With r2SCAN+rVV10, we obtain for amorphous As25Ge24Te51 (remark: a learned potential made the glass) a harmonic heat capacity (100 K) of 0.186 J/(g K), a harmonic heat capacity (150 K) of 0.214 J/(g K), a harmonic heat capacity (200 K) of 0.227 J/(g K), a harmonic heat capacity (250 K) of 0.234 J/(g K), a harmonic heat capacity (300 K) of 0.237 J/(g K) and a harmonic heat capacity (400 K) of 0.241 J/(g K).
With r²SCAN, we obtain for Cr3Nb9S16 (space group P-3m1, No. 164) a volume of 17.6 Å³ per atom.
With HSE06, we obtain for MnPtPaO6 (space group C2/c, No. 15) a computed band gap of 1.94 eV.
With r²SCAN, we obtain for Mg2IrGa (space group P63/mmc, No. 194) a bulk modulus of 104 GPa.
Calculations on Ca2InGaN2 (space group P4mm) (at 3 GPa) with HISS yield a lowest optical phonon at the zone centre (negative if imaginary) of 110.0 cm⁻¹.
With r2SCAN, for the best-conducting or the mean polarisation, we obtain for Zn4AlO5 (space group I-4, No. 82) an energy of the lowest plasmon for the best-conducting or the mean polarisation of 2.00 eV.
With AM05, we obtain for Ni4AgAl5 (space group P4/mmm, No. 123) a volume of 12.5 Å³ per atom.
Measurements on NaCaAlF6·H2O (P21/c) find a density of 2.96 g/cm³ (thomsenolite, single crystal). Calculations on NaCaAlF6·H2O (space group P21/c) with r²SCAN yield an energy above hull of 0.0 meV/atom, a cohesive energy of 4.77 eV/atom and a density of 3.02 g/cm³.